CdC₆H₉N₉·3H₂O (Cc, #9) by G0W0@r2SCAN, before the exciton -> calculated Eg (G0W0, no excitonic correction) 7.74 eV
TaRuPtCu (F-43m) by r2SCAN meta-GGA -> electronic density of states N(EF) with SO coupling 0.13 per eV per atom, E_coh (SOC) 6.05 eV/atom
ThAs8O18 (C2/c) by r2SCAN meta-GGA -> electron DOS effective mass 6.3 m0, effective density of states in the conduction band at 300 K 4e+20 per cm³, energy separation to the next conduction band 0.00 eV, effective mass (holes) 3.1 m0, mh* (DOS) 2.7 m0, NV (300 K) 1.1e+20 per cm³
AlGaN (62.5% Al)/gallium nitride on GaN(101̄0) by HSE06 + SOC (remark: this method failed a lab check: barrier for holes) -> valence band offset (Al₀.₆₂₅Ga₀.₃₇₅N relative to GaN) -0.450 eV
Pm₂S₆Tl₂U (C2/m, #12) by r2SCAN+rVV10 (remark: 4f levels left out) -> energy above the convex hull 57 meV per atom, theoretical density 5.84 g/cm3, M_tot (excl. 4f) 0.00 μB per formula unit
C₄H₁₀BClN₂O (P1̄, #2) by r2SCAN+rVV10 -> O quadrupolar coupling constant CQ (absolute value) 15.6 MHz, highest pure quadrupole resonance frequency of oxygen 4.15 MHz, EFG Vzz (Cl) 34.7 ×10²¹ V/m², Cl-site field-gradient asymmetry parameter 0.00, Cl quadrupolar coupling constant CQ (absolute value) 68.5 MHz, highest pure quadrupole resonance frequency of chlorine 34.2 MHz
Cu₆Se₈TiV (P4̄m2, #115) by r2SCAN meta-GGA -> formation energy -0.61 eV/atom
ScZrP (P4/nmm) by TPSS -> volume 18.9 Å³ per atom
Rb2TaNbO6 (Amm2) by DFT (PBEsol) -> lowest zone-centre optic mode frequency (negative when imaginary) -25.38 cm^-1, mean high-frequency relative permittivity 5.529, n_avg (long-wavelength limit, mean over directions) 2.351
Ir₃PdSc₄ (P4/mmm, #123) by r2SCAN meta-GGA -> number of electrons in occupied 3d states per Sc atom 1.8, centre of gravity of the occupied Sc 3d states with respect to the Fermi energy -3.01 eV, number of electrons in occupied 5d states per Ir atom 8.1, centre of gravity of the occupied Ir 5d states with respect to the Fermi energy -3.14 eV, number of electrons in occupied 4d states per Pd atom 9.3, centre of gravity of the occupied Pd 4d states with respect to the Fermi energy -3.89 eV
Ca₃Ga₄Ge₄ (Immm, #71) by r2SCAN meta-GGA -> number of electrons in occupied 4s states per Ga atom 1.3, centre of gravity of the occupied Ga 4s states with respect to the Fermi energy -6.10 eV, number of electrons in occupied 4p states per Ga atom 2.1, centre of gravity of the occupied Ga 4p states with respect to the Fermi energy -4.27 eV, number of electrons in occupied 4s states per Ge atom 1.5, centre of gravity of the occupied Ge 4s states with respect to the Fermi energy -8.43 eV
CaSn2O5 (P-1), electrons by r2SCAN + SOC -> thermopower S with 1e+18 carriers/cm³ at 900 K -498 μV/K, thermopower S with 1e+19 carriers/cm³ at 900 K -302 μV/K, thermopower S with 1e+20 carriers/cm³ at 900 K -128 μV/K